compound	symmetry	system	measured	functional	remark	result
LiAc3MnO6	R-3c	-	-	r2SCAN0	-	theoretical smallest direct gap 5.31 eV; ρ 8.91 g cm⁻³; E_compound − E_competing phases 39 meV/atom
PbFCl-type calcium hydride bromide	-	-	-	HSE06	-	theoretical smallest direct gap 5.19 eV; theoretical fundamental gap including spin–orbit effects 5.15 eV
2MC-Sb₅O₇I	-	on the r2SCAN+rVV10 structure	optical gap = 3.3 eV (2MC, single crystal, 298 K, optical absorption edge)	CAM-B3LYP	-	theoretical smallest direct gap 6.37 eV
Ga1 Pa1 S4	I4₁/amd, tetragonal	-	-	HSE06	-	theoretical smallest direct gap 1.85 eV; theoretical fundamental gap including spin–orbit effects 1.79 eV; theoretical minimum vertical band gap in the presence of SOC 1.79 eV
Ag1 Cu1 K1 Nb1 Se4	Ama2, orthorhombic	-	-	HSE06	-	theoretical smallest direct gap 2.20 eV; theoretical fundamental gap including spin–orbit effects 2.16 eV
C₁₁H₈IN₃O	P1̄, triclinic	-	-	HSE06	-	theoretical smallest direct gap 3.03 eV; theoretical fundamental gap including spin–orbit effects 2.98 eV; theoretical minimum vertical band gap in the presence of SOC 2.98 eV
Ra₂BiCmO₆	C2/m, monoclinic	-	-	HSE06	-	theoretical smallest direct gap 2.45 eV
P7 Sr1	P2₁/c, monoclinic	-	-	HSE06	-	theoretical smallest direct gap 1.96 eV; theoretical fundamental gap including spin–orbit effects 1.69 eV
Br6 Li1 Pu2	P3̄1m, trigonal	-	-	HSE06	-	theoretical smallest direct gap 0.29 eV
YScW2N6	C2/c	-	-	HSE06	-	theoretical smallest direct gap 3.04 eV; theoretical fundamental gap including spin–orbit effects 2.95 eV; theoretical minimum vertical band gap in the presence of SOC 3.03 eV
Ga3 N1 O3	P6₃/m, hexagonal	-	-	HSE06	-	theoretical smallest direct gap 1.47 eV; ρ 4.93 g cm⁻³; E_compound − E_competing phases 80 meV/atom
C3H9Br2N	P21/c	-	-	HSE06	-	theoretical smallest direct gap 5.72 eV; theoretical fundamental gap including spin–orbit effects 5.63 eV
Na2NpSnO6	P21/c	-	-	HSE06	-	theoretical smallest direct gap 3.49 eV
α-SnO	P4/nmm	-	smallest direct gap = 2.27 eV, band gap = 0.7 eV (indirect, optical absorption)	HSE06	-	theoretical smallest direct gap 2.58 eV; theoretical fundamental gap including spin–orbit effects 0.27 eV; theoretical minimum vertical band gap in the presence of SOC 2.58 eV
Au1 In1 Mo1 S4	P2, monoclinic	-	-	r2SCAN+rVV10	-	theoretical smallest direct gap 1.79 eV
Co1 Gd1 O4 Sr1	I4mm, tetragonal	-	-	HSE06	-	theoretical smallest direct gap 3.15 eV
Na3LiU3Se8	R-3m	-	-	HSE06	-	theoretical smallest direct gap 2.21 eV
C10H15N3OS	P-1	-	-	HSE06	-	theoretical smallest direct gap 4.20 eV; theoretical fundamental gap including spin–orbit effects 4.11 eV
F5 Na4 Tl1	C2/m, monoclinic	-	-	r²SCAN	-	theoretical smallest direct gap 3.47 eV; theoretical fundamental gap including spin–orbit effects 3.25 eV
O6 Pb1 Pu1 Ru1	P3̄1c, trigonal	-	-	HSE06	-	theoretical smallest direct gap 1.91 eV
B3 magnesium sulphide	-	-	MgS (Fm-3m): density = 2.68 g/cm³ (pycnometry)	HSE06+D3	-	theoretical smallest direct gap 4.73 eV; ρ 2.14 g cm⁻³; E_compound − E_competing phases 116 meV/atom
Ba3 Cu2 Mg2 P4	P3̄m1, trigonal	-	-	r²SCAN	-	theoretical smallest direct gap 0.95 eV
TlBiSe₂ (thallium bismuth selenide)	R3̄m, rhombohedral	-	-	HSE06	-	theoretical smallest direct gap 0.50 eV
H2 Na1 Np1 O4	P2₁2₁2₁, orthorhombic	-	-	HSE06	-	theoretical smallest direct gap 3.97 eV
Cs₂MnCl₄ (cesium tetrachloromanganate(II))	P2₁/m, monoclinic	-	-	HSE06	-	theoretical smallest direct gap 5.35 eV
C₄H₄Al₂Br₆N₂	P2₁/c, monoclinic	-	-	HSE06	-	theoretical smallest direct gap 3.08 eV; theoretical fundamental gap including spin–orbit effects 2.95 eV
Ni1 O6 Pt1 Sr2	Cm, monoclinic	-	-	HSE06	-	theoretical smallest direct gap 0.85 eV
K2 P2 S7 Sm1	C2, monoclinic	-	-	HSE06	4f levels left out	theoretical smallest direct gap 3.34 eV; theoretical fundamental gap including spin–orbit effects 3.32 eV
Cl3 Pb3 Sb1	P2₁/m, monoclinic	-	-	r2SCAN+rVV10	-	theoretical smallest direct gap 0.90 eV; theoretical fundamental gap including spin–orbit effects 0.32 eV
FrLiCmO₃	Cmcm, orthorhombic	-	-	HSE06	-	theoretical smallest direct gap 0.70 eV
Cl6 Cs1 Ga1 Hf1	P3̄1c, trigonal	-	-	HSE06	-	theoretical smallest direct gap 4.29 eV; theoretical fundamental gap including spin–orbit effects 4.17 eV; theoretical minimum vertical band gap in the presence of SOC 4.22 eV
Ba1 Cr1 Rb1 S4	P2₁/m, monoclinic	-	-	HSE06	-	theoretical smallest direct gap 1.00 eV